Calculated properties

Formula & Space group & System & Functional & Defect formation enthalpy ΔH_f [eV] \\
\hline
monoclinic Ca3WO6 (tricalcium tungstate) & P21/c & neutral O vacancy (V_{O}), O-rich conditions & r2SCAN & 6.4 \\